Computed values

Cs2TeCl4I2 (I4/mmm, tetragonal), P = 3 GPa; PBEsol; cell volume per atom 31 Å^3/atom
CoNi2CuN (P4/mmm, tetragonal); r2SCAN; cell volume per atom 10 Å^3/atom